DFT results

MoCoRhGa (P4/mmm), 2 + 2 superlattice
functional: PBEsol+DMFT
Sommerfeld parameter γ: 17.436 mJ/(mol K²)

V2MnSn3Si3 (C2)
functional: PBEsol+DMFT
Sommerfeld parameter γ: 41.229 mJ/(mol K²)

VRuAgAu (Pmmm)
functional: PBEsol+DMFT
Sommerfeld parameter γ: 23.844 mJ/(mol K²)

ordered Ta0.5Nb0.5W (P4/mmm), (110) surface plane, 4.5 Å film
functional: PBEsol+DMFT
Sommerfeld parameter γ: 6.282 mJ/(mol K²)

Hf2VC3 (P-3m1), (10-10) surface plane, 8.2 Å film
functional: PBEsol+DMFT
Sommerfeld parameter γ: 7.494 mJ/(mol K²)

Hf2Re3Fe (R-3m), on the lattice of Hf2Mn3Fe
functional: PBEsol+DMFT
Sommerfeld parameter γ: 19.488 mJ/(mol K²)

Cr2As (P4/nmm)
functional: PBEsol+DMFT
Sommerfeld parameter γ: 17.997 mJ/(mol K²)

SrCr2C2 (I4/mmm), -0.5% biaxial strain in the (001) plane
functional: PBEsol+DMFT
Sommerfeld parameter γ: 20.900 mJ/(mol K²)